Computed values

DFT-r2SCAN predicts that hafnium nitride (Hf3N2) (R-3c, #167) has an energy above the convex hull of 54 meV/atom, an energy of cohesion of 7.29 eV/atom, a D(EF) of 0.31 per eV per atom, an unrenormalized Sommerfeld coefficient γ0 of 3.65 mJ/(mol K²), a density ρ of 13.53 g/cm³ and an energy of formation including the spin-orbit interaction of -1.555 eV/atom.

DFT-r2SCAN predicts that the Zr-Pd-Au-Ga compound ZrPdAuGa (F-43m, #216) has an energy above the convex hull of 109 meV/atom, an energy of cohesion of 4.62 eV/atom, a D(EF) of 0.39 per eV per atom, an unrenormalized Sommerfeld coefficient γ0 of 3.64 mJ/(mol K²), a density ρ of 11.16 g/cm³ and an energy of formation including the spin-orbit interaction of -0.622 eV/atom.

PBEsol+DMFT predicts that the (11-20) surface of Pt2PdNi3 (P3m1) (4.0 Å film) has a Sommerfeld constant of 54.132 mJ/(mol K²).

DFT-r2SCAN predicts that the Cu-Al compound Cu5Al (P-62m, #189) has an energy above the convex hull of 0.0 meV/atom, an energy of cohesion of 3.98 eV/atom, a D(EF) of 0.27 per eV per atom, an unrenormalized Sommerfeld coefficient γ0 of 3.78 mJ/(mol K²) and a density ρ of 8.05 g/cm³.

PBEsol+DMFT gives the (101) surface of Mo-Pt compound MoPt (P4/mmm, #123) (4.5 Å film) a Sommerfeld constant of 6.144 mJ/(mol K²).

r2SCAN+rVV10 gives calcium tin telluride (Ca3Sn4Te8) (C2/m, #12) an energy above the convex hull of 58 meV/atom, an energy of cohesion of 3.57 eV/atom, a D(EF) of 0.23 per eV per atom, an unrenormalized Sommerfeld coefficient γ0 of 8.0 mJ/(mol K²), a density ρ of 5.40 g/cm³ and an energy of formation including the spin-orbit interaction of -0.859 eV/atom.

DFT-r2SCAN predicts that the Zr-Rh compound Zr4Rh (I4/m, #87) has an energy above the convex hull of 19 meV/atom, an energy of cohesion of 5.98 eV/atom, a D(EF) of 1.03 per eV per atom, an unrenormalized Sommerfeld coefficient γ0 of 12.20 mJ/(mol K²) and a density ρ of 7.48 g/cm³.

DFT-r2SCAN gives the Au-Zn-Al compound Au5Zn4Al (P4/mmm, #123) an energy above the convex hull of 30 meV/atom, an energy of cohesion of 2.90 eV/atom, a D(EF) of 0.23 per eV per atom, an unrenormalized Sommerfeld coefficient γ0 of 5.4 mJ/(mol K²), a density ρ of 13.48 g/cm³ and an energy of formation including the spin-orbit interaction of -0.248 eV/atom.

Experiment gives Cr2N (P-31m) a density of 6.51 g/cm³ (X-ray density). Experiment gives Cr2N (hexagonal, P-31m) a cohesive energy of 4.78 eV per atom (atomization enthalpy at 298 K, thermochemical cycle). DFT-r2SCAN gives chromium nitride (Cr2N) (Pbcn, #60) an energy above the convex hull of 127 meV/atom, an energy of cohesion of 4.37 eV/atom, a D(EF) of 0.15 per eV per atom, an unrenormalized Sommerfeld coefficient γ0 of 1.02 mJ/(mol K²) and a density ρ of 6.26 g/cm³.

DFT-r2SCAN gives manganese cobalt germanide (MnCo3Ge2) (P-3m1, #164) an energy above the convex hull of 52 meV/atom, an energy of cohesion of 4.36 eV/atom, a D(EF) of 0.30 per eV per atom, an unrenormalized Sommerfeld coefficient γ0 of 4.32 mJ/(mol K²) and a density ρ of 8.89 g/cm³.

DFT-r2SCAN gives the Ta-V-Ru compound TaV5Ru6 (Cmmm, #65) an energy above the convex hull of 49 meV/atom, an energy of cohesion of 6.07 eV/atom, a D(EF) of 1.02 per eV per atom, an unrenormalized Sommerfeld coefficient γ0 of 28.9 mJ/(mol K²), a density ρ of 10.38 g/cm³ and an energy of formation including the spin-orbit interaction of -0.312 eV/atom.

r2SCAN+rVV10, harmonic, at constant volume predicts that PS2 (P-3m1) has a r²SCAN-calculated harmonic lattice heat capacity Cv at 298 K of 66.0 J/(mol K).